Calculated properties

[r2SCAN+rVV10] beta-CdC2O4: density = 4.16 g/cm³, energy above competing phases = 88 meV/atom, cohesive energy = 5.33 eV/atom
[r²SCAN] Sc3Sb2S (space group P-3m1, no. 164): density = 5.00 g/cm³, energy above competing phases = 55 meV/atom, states at Fermi level = 0.31 per eV per atom
[r2SCAN+rVV10] CuIn5Te8 (copper indium telluride) (space group C2, no. 5): density = 5.79 g/cm³, energy above competing phases = -13 meV/atom, cohesive energy = 3.07 eV/atom
[r²SCAN] K3P (potassium phosphide) (space group P6_3/mmc, no. 194): density = 1.76 g/cm³, energy above competing phases = -47 meV/atom, cohesive energy = 1.83 eV/atom
[r²SCAN] Sr3Cr2O5 (space group Immm): density = 5.20 g/cm³, cohesive energy = 5.28 eV/atom
[r²SCAN] MgZnAl (space group P-62m): density = 3.72 g/cm³, cohesive energy = 2.26 eV/atom, states at Fermi level = 0.289 per eV per atom
[GGA-PBEsol] CuZn intermetallic (space group P2_13, no. 198): density = 8.47 g/cm³, states at Fermi level = 0.30 per eV per atom; vs experiment: CuZn (zhanghengite, Pm-3m): density 8.32 g/cm³ (calculated from X-ray cell)
[r²SCAN] ThSe2 (thorium selenide) (space group Fm-3m, no. 225): density = 7.59 g/cm³, energy above competing phases = 18 meV/atom, cohesive energy = 5.68 eV/atom; vs experiment: ThSe2 (orthorhombic, Pnma): density 8.5 g/cm³ (298 K)
[r²SCAN] ZrTi3Ni12 intermetallic (space group P6_3/mmc, no. 194): density = 8.30 g/cm³, energy above competing phases = 10 meV/atom, cohesive energy = 5.17 eV/atom, states at Fermi level = 0.16 per eV per atom
[r²SCAN] Co2NiBe3 intermetallic (space group P4/nmm, no. 129): density = 6.61 g/cm³, energy above competing phases = 2 meV/atom, cohesive energy = 4.54 eV/atom, states at Fermi level = 0.45 per eV per atom
[rev-vdW-DF2] Li2PdBr6 (lithium palladium bromide) (space group P-31m, no. 162): density = 4.36 g/cm³, energy above competing phases = -27 meV/atom
[r²SCAN] KPbZrF7 (potassium lead zirconium fluoride) (space group Cmcm, no. 63): density = 4.33 g/cm³, energy above competing phases = 49 meV/atom, cohesive energy = 4.96 eV/atom
[r²SCAN] LiNiN (space group P4/mmm): density = 4.14 g/cm³, energy above competing phases = 156 meV/atom, cohesive energy = 3.82 eV/atom
[r²SCAN] Ti2Ge3O10 (space group P1, no. 1): density = 5.37 g/cm³, cohesive energy = 5.69 eV/atom
[GGA-PBE] CsFe2Cl7 (cesium iron chloride) (space group P2_1, no. 4): density = 2.16 g/cm³, energy above competing phases = -13 meV/atom, cohesive energy = 3.18 eV/atom
[r²SCAN] ZnO (space group P42/mnm): density = 5.45 g/cm³, energy above competing phases = 33 meV/atom, cohesive energy = 3.73 eV/atom; vs experiment: ZnO (P63mc): cohesive energy 728.18 kJ/mol (standard enthalpy of atomisation at 298 K); ZnO (hexagonal (6mm), P63mc): density 5.68 g/cm³ (single crystal)